First-principles data

We ran r2SCAN+rVV10 on NpTlKCl6 in No. 163 and found that its effective density of valence states at 300 K is 3.1e+20 per cm³, its distance to the next valence band of its spin is 0.00 eV and its distance to the valence top of the other spin is 0.42 eV.